Simulation summary

When MgAg2SnSSe3 (space group Cm) is calculated with DFT-HSE06, the volume of the conventional unit cell (Z = 2) is 426.8 Å³.
We ran DFT-r2SCAN on Na2CuCaYS4 (space group P-42m) and found that its unit-cell volume is 227.1 Å³, its number of atoms in the cell is 9 and its volume per atom is 25.23 Å³.
When Fe2Mn2Al (space group R-3m) is calculated with DFT-r2SCAN, the cell volume V (hexagonal axes) is 196.5 Å³ and the number of atoms in the cell is 15.
When ScIrSi3 (space group I4mm) is calculated with PET-OMat-S (machine-learned potential), the unit-cell volume is 164.5 Å³ and the number of atoms in the cell is 10.
When Cd3Hg2Se5 (space group R3m) is calculated with PET-OMat-S (machine-learned potential), the volume of the conventional unit cell (hexagonal axes) is 908.2 Å³ and the number of formula units Z is 3.
We ran DFT-PBEsol on Hg2Be2SeTe3 (space group P3m1) and found that its unit cell volume is 213.7 Å³ and its number of formula units Z is 1.
We ran DFT-r2SCAN on CaNiCuGa2 (space group I-4m2) and found that its volume of the unit cell is 171.6 Å³ and its number of atoms in the cell is 10.
We ran DFT-r2SCAN on CsK5H4F2 (space group C2/m) and found that its conventional cell volume is 538.1 Å³ and its number of atoms in the cell is 24.
When Re2Ag (space group Fmmm) is calculated with DFT-PBEsol, the unit cell volume (12 atoms) is 186.2 Å³ and the volume per atom is 15.51 Å³.
When CoPdNi4 (space group Pm) is calculated with DFT-PBEsol, the cell volume is 67.21 Å³ and the number of formula units Z is 1.
When TaV2C3 (space group P-6m2) is calculated with DFT-PBEsol, the unit cell volume (Z = 2) is 118.4 Å³ and the volume per atom is 9.863 Å³.
When KNaPbBr4 (space group Imma) is calculated with DFT-r2SCAN, the unit-cell volume (Z = 4) is 1072 Å³.
We ran DFT-HSE06 on BaAu3In3 (space group Pmmn) and found that its unit-cell volume (Z = 2) is 341.5 Å³.
We ran DFT (LDA) on Cs2KRbCa4Bi4 (space group I4mm) and found that its unit cell volume is 965.1 Å³, its number of atoms in the cell is 24 and its volume per atom is 40.21 Å³.
We ran r2SCAN+rVV10 on NdYBr3 (space group C2/m) and found that its volume of the unit cell (Z = 4) is 617.2 Å³.
When AlGa4NAs4 (space group R3m) is calculated with GFN1-xTB (tight binding), the volume of the conventional unit cell (hexagonal axes) is 639.5 Å³ and the number of formula units Z is 3.
When LaY2Au2Zn (space group I4mm) is calculated with MACE-MPA-0 (machine-learned potential), the unit cell volume is 590.9 Å³ and the number of formula units Z is 4.
When InGaAl2N4 (space group P3m1) is calculated with PET-OMat-S+D3(BJ) (machine-learned potential), the volume of the unit cell is 95.45 Å³ and the number of formula units Z is 1.
When rock-salt GaP is calculated with PET-OMAD-S (machine-learned potential), the cell volume (8 atoms) is 131.8 Å³.
When YZr3C2S2 (space group P3m1) is calculated with DFT-PBEsol, the cell volume V (Z = 1) is 126.2 Å³.
We ran r2SCAN+rVV10 on Zn2SiO4 (space group I-42d) and found that its cell volume V (Z = 4) is 314.7 Å³ and its volume per atom is 11.24 Å³.
When Pb2MgSnSe4 (space group P2/m) is calculated with r2SCAN+rVV10+SOC, the volume of the unit cell (Z = 1) is 209.5 Å³ and the volume per atom is 26.18 Å³.
We ran DFT-PBEsol on RbBiS2 (space group R-3m) and found that its unit-cell volume (hexagonal axes, 12 atoms) is 336.3 Å³.
We ran CHGNet 0.3.0 (machine-learned potential) on LiBC (space group P63/mmc) and found that its volume of the conventional unit cell is 46.50 Å³ and its number of formula units Z is 2.
When La2OSBr2 (space group Pmc21) is calculated with r2SCAN+rVV10, the unit cell volume is 315.8 Å³ and the number of formula units Z is 2.
When In2Te3 (space group R-3c) is calculated with PET-MAD-S 1.6 (machine-learned potential), the unit cell volume (hexagonal axes, Z = 6) is 975.7 Å³.
When Zn7Se4S2Te (space group Cm) is calculated with DFT-HSE06, the conventional cell volume (Z = 2) is 642.7 Å³.
We ran PET-MAD-S 1.6 (machine-learned potential) on Ga2AlN3 (space group P3m1) and found that its cell volume V is 66.38 Å³ and its number of formula units Z is 1.
When ThCoGe3 (space group I4mm) is calculated with DFT-r2SCAN, the conventional cell volume is 181.8 Å³ and the number of formula units Z is 2.
We ran vdW-DF-cx on LaAlGe (space group I41md) and found that its volume of the conventional unit cell (Z = 4) is 278.6 Å³.
When NaGeSb (space group R3m) is calculated with PET-OMat-S (machine-learned potential), the unit-cell volume (hexagonal axes) is 257.0 Å³, the number of formula units Z is 3 and the volume per atom is 28.55 Å³.
We ran DFT-HSE06 on Hf4Zr4MoW3Ir4 (space group P-43m) and found that its unit cell volume is 282.4 Å³, its number of atoms in the cell is 16 and its volume per atom is 17.65 Å³.